DFT results

crystal; space group; method; result
Y3Al2Si4; C2/m; r2SCAN; "energy above hull 57 meV/atom; cohesive energy 4.85 eV/atom; states at Fermi level 0.38 per eV per atom; unenhanced Sommerfeld coefficient 8.10 mJ/(mol K²); density 4.05 g/cm³"
AgSnTe2; R-3m; r2SCAN+rVV10; "energy above hull 0.0 meV/atom; cohesive energy 3.12 eV/atom; states at Fermi level 0.22 per eV per atom; unenhanced Sommerfeld coefficient 2.08 mJ/(mol K²); density 7.35 g/cm³; formation energy with spin-orbit coupling -0.199 eV/atom"
Ti2C (dititanium carbide); Fd-3m; r2SCAN; "energy above hull 5 meV/atom; cohesive energy 6.41 eV/atom; states at Fermi level 0.38 per eV per atom; unenhanced Sommerfeld coefficient 2.67 mJ/(mol K²); density 4.47 g/cm³"
La4RhSn; C2/c; r2SCAN; "energy above hull 94 meV/atom; cohesive energy 4.68 eV/atom; states at Fermi level 0.79 per eV per atom; unenhanced Sommerfeld coefficient 11.22 mJ/(mol K²); density 6.77 g/cm³; formation energy with spin-orbit coupling -0.606 eV/atom"
Ag2GaAl2; P-3m1; r2SCAN; "energy above hull 78 meV/atom; cohesive energy 3.11 eV/atom; states at Fermi level 0.33 per eV per atom; unenhanced Sommerfeld coefficient 3.85 mJ/(mol K²); density 6.75 g/cm³"
Mg2Al3Sn; R-3m; r2SCAN; "energy above hull 204 meV/atom; cohesive energy 2.84 eV/atom; states at Fermi level 0.42 per eV per atom; unenhanced Sommerfeld coefficient 6.00 mJ/(mol K²); density 3.35 g/cm³; formation energy with spin-orbit coupling 0.074 eV/atom"
Cu2Au2Ga; C2/c; r2SCAN; "energy above hull 21 meV/atom; cohesive energy 3.59 eV/atom; states at Fermi level 0.26 per eV per atom; unenhanced Sommerfeld coefficient 3.10 mJ/(mol K²); density 13.41 g/cm³; formation energy with spin-orbit coupling -0.105 eV/atom"
La5YS6; C2/m; r2SCAN; "energy above hull 8 meV/atom; cohesive energy 5.86 eV/atom; states at Fermi level 0.59 per eV per atom; unenhanced Sommerfeld coefficient 16.6 mJ/(mol K²); density 5.45 g/cm³"
MnFe3Pt12; P4/mmm; r2SCAN; "energy above hull 3 meV/atom; cohesive energy 5.69 eV/atom; states at Fermi level 0.78 per eV per atom; unenhanced Sommerfeld coefficient 29.4 mJ/(mol K²); density 18.06 g/cm³; formation energy with spin-orbit coupling -0.330 eV/atom"
Ag3MnCl6; P21/c; r2SCAN+U; "energy above hull 29 meV/atom; states at Fermi level 0.27 per eV per atom; unenhanced Sommerfeld coefficient 6.4 mJ/(mol K²); density 4.46 g/cm³"
TlAm2F8; C2/m; r2SCAN; "energy above hull 9 meV/atom; cohesive energy 4.72 eV/atom; states at Fermi level 0.70 per eV per atom; unenhanced Sommerfeld coefficient 18.1 mJ/(mol K²); density 8.12 g/cm³; formation energy with spin-orbit coupling -3.509 eV/atom"
Y12Cu5Bi; Immm; r2SCAN; "energy above hull 21 meV/atom; cohesive energy 4.20 eV/atom; states at Fermi level 0.79 per eV per atom; unenhanced Sommerfeld coefficient 33.7 mJ/(mol K²); density 5.59 g/cm³; formation energy with spin-orbit coupling -0.238 eV/atom"
Ta5As4; I4/m; r2SCAN; "energy above hull 0.0 meV/atom; cohesive energy 6.29 eV/atom; states at Fermi level 0.29 per eV per atom; unenhanced Sommerfeld coefficient 6.21 mJ/(mol K²); density 12 g/cm³; formation energy with spin-orbit coupling -0.603 eV/atom"
SrCa3Sb3; P213; r2SCAN+rVV10; "energy above hull 48 meV/atom; cohesive energy 3.61 eV/atom; states at Fermi level 0.76 per eV per atom; unenhanced Sommerfeld coefficient 12.46 mJ/(mol K²); density 4.35 g/cm³; formation energy with spin-orbit coupling -1.190 eV/atom"
Sc3As2P; P-3m1; r2SCAN; "energy above hull 3 meV/atom; cohesive energy 5.16 eV/atom; states at Fermi level 0.11 per eV per atom; unenhanced Sommerfeld coefficient 1.56 mJ/(mol K²); density 4.38 g/cm³"
Sr2Pt2Al3; C2/m; r2SCAN; "energy above hull 19 meV/atom; cohesive energy 4.57 eV/atom; states at Fermi level 0.38 per eV per atom; unenhanced Sommerfeld coefficient 6.30 mJ/(mol K²); density 6.90 g/cm³; formation energy with spin-orbit coupling -0.883 eV/atom"